Task: estimate the r2SCAN+U result for orthorhombic NiTeO4 in Imma, orthorhombic.
Answer: nearest-neighbour Te–O distance 1.88 Å and nearest-neighbour Ni–O distance 2.06 Å